CdAg4Sc5 [P4/mmm] by MACE-MPA-0 (machine-learned potential) → elastic stiffness coefficient c44 48.17 GPa, Voigt-Reuss-Hill Poisson ratio ν_VRH 0.293, v_L (polycrystal) 4.324 km s⁻¹, polycrystalline transverse sound velocity 2.340 km s⁻¹, Debye temperature (elastic) 282.7 K
a-Hf18.3Zr8.7Ti6.3O66.7 by r2SCAN+rVV10 (remark: a learned potential made the glass; this method failed its lab check; its conductivities tend to be low) → k_AF (T = 100 K) 0.419 W/m·K, k_AF (T = 150 K) 0.596 W/m·K, k_AF (T = 200 K) 0.732 W/m·K, k_AF (T = 250 K) 0.831 W/m·K, k_AF (T = 400 K) 0.992 W/m·K, k_AF (T = 500 K) 1.04 W/m·K
Z phase (CrTaN), +1.5% biaxial strain in the (001) plane, other dimensions held by MACE-MPA-0 (machine-learned potential) → lowest zone-center optical phonon frequency (negative if imaginary) 68.78 1/cm
In2Sb4N3P3 [P3m1] by DFT-LDA → mean density of states in a window of roughly ±0.4 eV centred on E_F 0.365 states/eV per atom
Mo2Ru3 [P3m1], +0.75% uniaxial strain along [0001] by DFT (PBEsol) → average volume per atom 14 Å³/atom
NiTiGe [P4/nmm], neutral vacant Ni site, 24-atom cell, from the pure elements by MACE-MPA-0 (machine-learned potential) → ΔE_f 1.2 eV
Rh2CaSr7O12 [R32] by HSE06 hybrid DFT → high-frequency relative permittivity 4.35, n 2.08, linear birefringence 0.035, normal-incidence reflectivity from ε_∞ 0.124, optical polarizability 40.0 Å³ per formula unit
Zn2LiKCl6 [C2/c] by r2SCAN+rVV10 shifted to the HSE06 gap → real part of the refractive index for E ∥ b at 589 nm 1.66, index of refraction at 6° to the a-axis for a wavelength of 589 nm 1.66, refractive index at 589 nm approximately along c* 1.68
Th3P4-type Th3Sb4 by r2SCAN + SOC (remark: The undoped crystal's own electrons and holes change the coefficient by 10 μV/K or more up to 10¹⁹ per cm³ at 300 K, up to 10²⁰ at 600 K and up to 10²⁰ at 900 K, and the second set's often at heavier doping and lower temperature too. Those values hang on the gap, and on giving electrons and holes the same relaxation time. r2SCAN usually makes a gap too narrow. HSE06 gives these bands a gap of 0.07 eV) → 300 K conductivity-to-relaxation-time ratio (undoped) 0.37 ×10¹⁸ per Ω m s, 600 K conductivity-to-relaxation-time ratio (undoped) 2.5 ×10¹⁸ per Ω m s, 900 K conductivity-to-relaxation-time ratio (undoped) 5.8 ×10¹⁸ per Ω m s
Sn2HgMgAs4 [I-4] by HSE06 + SOC → undoped Seebeck coefficient at 300 K in the density-of-states scattering model -654 uV/K, undoped Seebeck coefficient at 600 K in the density-of-states scattering model -304 uV/K, undoped Seebeck coefficient at 900 K in the density-of-states scattering model -192 uV/K
Ba(110) on Al-ended LiAlO2(101) (γ-LiAlO2 structure) by r2SCAN+rVV10 with HSE06 band edges → Schottky barrier Φ_n 2.36 eV
Rb3SbO3Se [R3c] by r2SCAN+rVV10 → number of 4p electrons per rubidium atom in filled states 6.0, occupied Rb 4p band center relative to the valence band maximum -9.51 eV, number of 5s electrons per antimony atom in filled states 0.8, occupied Sb 5s band center relative to the valence band maximum -6.66 eV, number of 5p electrons per antimony atom in filled states 1.6, occupied Sb 5p band center relative to the valence band maximum -3.30 eV
ZnIrRhV [Pmm2] by r2SCAN + SOC → spin-only magnetisation 0.20 T
wurtzite InAs [P63mc], Zr on In's site by DD-RSH-CAM → trap level E_t − E_v (+/0) 0.56 eV, trap depth E_c − E_t (+/0) 0.00 eV
La2S2Se [Immm] by PET-OMat-S+D3(BJ) (machine-learned potential) (remark: without LO-TO splitting) → ω_max(Γ) 269 1/cm
La2Mg4NiPt [Amm2] by r2SCAN meta-GGA → ħω_p (intraband, unscreened) 3.15 eV, smallest eigenvalue of the unscreened plasma frequency tensor 2.16 eV, lowest bulk plasmon energy 11.31 eV, plasmonic quality factor −ε_1/ε_2 at 633 nm 0.19, solar-weighted absorptance of an optically thick sample 39 %, visible transmittance T_vis at a film thickness of 10 nm 22 %
WBi14O24 [I4/m] by r2SCAN meta-GGA → stiffness matrix element C11 96.9 GPa, stiffness matrix element C12 15.0 GPa, stiffness matrix element C13 38.7 GPa, stiffness matrix element C33 104 GPa, stiffness matrix element C44 30.2 GPa, stiffness matrix element C16 -10.7 GPa
Zr2Ta2GeSi [P4mm], on the lattice of Ta2V2GeSi by optPBE-vdW → mean density of states in a window of roughly ±0.2 eV centred on E_F 0.537 states/eV per atom
a-Hf2Si2N2O5, Hf-on-Si antisite defect, mean over sites by HSE06 hybrid DFT (remark: this method missed its lab check in oxides; a learned potential made the glass; only 3 of 6 sites gave a value) → vertical trap level above the valence band edge for q = +1 → 0 1.89 eV, vertical transition level (+1 → 0), depth below the conduction band minimum 2.52 eV, vertical trap level above the valence band edge for q = -1 → 0 2.38 eV, vertical transition level (-1 → 0), depth below the conduction band minimum 2.14 eV
VCr3AlSe8 [R3m] by r2SCAN meta-GGA → energy above the hull (EAH) 18 meV/atom, cohesive energy (E_coh) 3.87 eV per atom, density 5.13 g/cc
CaK2RbI5 [Immm] by r2SCAN+rVV10 shifted to the HSE06 gap → long-wavelength refractive index 1.76, high-frequency relative permittivity 3.10, optical constant n at 589 nm 1.81, optical anisotropy Δn in the long-wavelength limit 0.011, birefringence at 589 nm 0.013, Abbe number 24
Pd3Ni [I4/mmm] by r2SCAN meta-GGA → magnetisation μ_0M 0.40 T, P(E_F) -75 %
Fe2CoRbBr8 [P1] by r2SCAN+U+rVV10 → electron band mass 6.90 m_e
PtGdSi [I41md] by r2SCAN meta-GGA → largest spin magnetic moment in an atom-centered sphere 7.09 μB, min E(other magnetic orders) − min E(altermagnetic orders) -6.2 meV per magnetic atom